Simulation summary

When BiGa<sub>2</sub>O<sub>8</sub>Ru [Cmmm] is calculated with r2SCAN, the ΔE to next VB (same spin) is 0.12 eV.